Computed values

Crystal; Space group; Case; Method; Remark; Result
HfNb2C3; P-3m1; -; DFT-r2SCAN; -; mean atomic volume 11.6 Å³/atom
Ta0.5Zr0.5C; Fm-3m; substitutionally disordered alloy; DFT-r2SCAN; -; "alloy mixing energy E_mix -25.9 meV atom⁻¹; interaction parameter Ω -0.207 eV per shared site; density 10.25 g/cm3; excess volume relative to Vegard's law -0.6 %"
SrMg5In7; Imm2; -; DFT-r2SCAN; -; "reflectance at 450 nm 79 %; reflectance at 550 nm 77 %; reflectance at 633 nm 75 %; reflectance at 650 nm 74 %"
Ti2ZrAl5; I4/mmm; -; DFT-r2SCAN; -; formation energy -0.52 eV atom⁻¹
TlRe3Se4Cl2; P-1; Se-site vacancy, on the 2i (0.46, 0.86, 0.9) site; DFT-HSE06; -; "(0/+) level relative to the valence band maximum 0.49 eV; (0/+) level's depth below the conduction band minimum 1.69 eV"
LiAsF6; R-3; O atom occupying a F lattice site; r²SCAN with HSE06 band edges; -; "zero-phonon line for hole capture in charge state -1 4.96 eV; relaxation energy for hole capture in charge state -1 1.90 eV; average vibrational quantum for hole capture by a center of charge -1 71 meV; lower bound on the electron–phonon coupling strength (Huang–Rhys S) for hole capture at defect charge -1 26.9; classical hole capture barrier from the configuration coordinate diagram (initial charge -1) 1.24 eV; peak photon energy emitted if hole capture by the -1 charge state is radiative 3.07 eV"
KTa(AsO4)2; C2/m; -; DFT-r2SCAN; -; mean atomic volume 15.9 Å³/atom
Tm6Ni2Sn; Immm; -; DFT-r2SCAN; -; "occupation n_5p per Sn atom 3.1; normalized first moment of the occupied Sn 5p projected density of states about EF -2.62 eV"
Al3BN3P; P3m1; -; DFT-r2SCAN; -; "density 3.130 g/cm3; average distance from each atom to its closest neighbor 1.832 Å; lattice parameter along the a axis 3.133 Å; lattice constant c 10.28 Å; first-shell ⟨d⟩ at the Al site 1.898 Å"
K2NaAlAs2; Ibam; -; r²SCAN+rVV10; without LO-TO splitting; maximum zone-center phonon frequency (no LO-TO splitting) 335 cm-1
Zr2CuC; Cmcm; -; DFT-r2SCAN; metallic, and in good metals electrons carry most of the heat; "K/G 3.83; P-wave velocity VP 5.46 km s⁻¹; transverse sound velocity 2.41 km s⁻¹; average sound velocity 2.72 km s⁻¹; Debye characteristic temperature 324 K; κph,min 0.92 W/mK"
Ba2LuAsO6; Fm-3m; -; DFT-r2SCAN; -; conduction-band effective mass 0.39 m₀
(100)-oriented Sr5Co2N4 surface; P4/ncc; terminated by a half-occupied layer of Sr, with SrN beneath; DFT-r2SCAN; -; "height of occupied surface states above the valence-band maximum (VBM) 0.12 eV; isotropic surface stress f (tensile positive) 0.3 N/m"
C8H8Br2CoN2S2; C2/c; -; r²SCAN+rVV10; -; "Bader volume averaged over N sites 17.1 Å3; Bader volume averaged over H sites 4.4 Å3; Bader volume averaged over Co sites 12.9 Å3; Bader volume averaged over C sites 9.8 Å3; Bader volume averaged over S sites 26.0 Å3; Bader volume averaged over Br sites 39.5 Å3"
(102)-oriented ZnTaO3 surface; P-1; O-terminated, with O and Zn beneath; DFT-r2SCAN; -; out-of-plane displacement of outer oxygen atoms (positive away from the slab centre) -0.11 Å
MgTa2N3; P63/mcm; share: 10; HSE06 with 10% exact exchange; -; Eg (HSE06, α = 10%) 0.00 eV
Ho2MgGe2; P4/mbm; -; DFT-r2SCAN; -; "absorption cross section per unit volume of a small sphere in water from 400 to 700 nm 11 μm²/μm³; absorption cross section per unit volume of a small sphere in water from 700 to 1350 nm 5.0 μm²/μm³"
ZrTa2C3; P-3m1; neutral C-site vacancy, C-rich growth conditions; DFT-r2SCAN; -; formation enthalpy 0.68 eV
Ti6Nb4CoPd; I4/mmm; under biaxial strain of +0.5% in the (110) plane; DFT-PBEsol; -; wavenumber of the lowest-lying optical phonon at the Brillouin zone centre (negative if imaginary) 73.12 cm-1
CuPd2PtO6; Cmmm; -; r²SCAN+U; -; "spontaneous magnetization 0.093 T; Fermi-level spin polarization -39 %"
LiLa4RhO8; Cmmm; -; DFT-r2SCAN; -; mean atomic volume 14.7 Å³/atom
AgC6F5; Cmcm; C-site vacancy, on the 4c site with fractional coordinates (0, 0.4, 0.25); r²SCAN+rVV10 with HSE06 band edges; further charges may be stable; "number of unpaired spins in charge state 0 2; number of unpaired spins in charge state -1 1; number of unpaired spins in charge state -2 0.00"
amorphous Ge42As17Sb10Te31; -; -; r²SCAN+rVV10; "a learned potential made the glass; its conductivities tend to be high"; "κ_min (Cahill-Pohl, 300 K) 0.35 W/mK; high-temperature k_min from the Cahill model 0.36 W/mK; longitudinal sound velocity 2.89 km s⁻¹; vT 1.62 km s⁻¹"
Al2Si2O7; C2/c; -; Boltzmann equation in r²SCAN; -; "relative coherence contribution to the lattice thermal conductivity at 300 K (BTE, r2SCAN) 2.49 %; lattice thermal conductivity anisotropy ratio κ_max/κ_min at 300 K (BTE, r2SCAN) 1.20; r2SCAN BTE phonon thermal conductivity κph in the direction of poorest heat conduction at 300 K 20.09 W/mK; average frequency-normalised phonon broadening at 300 K at the r2SCAN level 0.7 %; isotropic average of the lattice thermal conductivity at 300 K at the r2SCAN level 21.81 W/mK"